Q: What does PBE give for rhombohedral CrF$_{3}$ (No. 167)?
A: The volume of the unit cell (hexagonal axes, Z = 6) is 301.4 Å³.

Q: What does r2SCAN give for orthorhombic InHfNbN$_{4}$ (No. 46)?
A: The cell volume is 369.9 Å³, the number of formula units Z is 4 and the volume per atom is 13.21 Å³.

Task: estimate the r2SCAN result for orthorhombic Y$_{4}$C$_{5}$ (No. 55).
Answer: conventional cell volume (18 atoms) 289.6 Å³

Task: estimate the r2SCAN result for cubic Sr$_{3}$PbAl$_{2}$Sb$_{2}$O$_{12}$ (No. 224).
Answer: volume of the conventional unit cell (40 atoms) 472.4 Å³ and volume per atom 11.81 Å³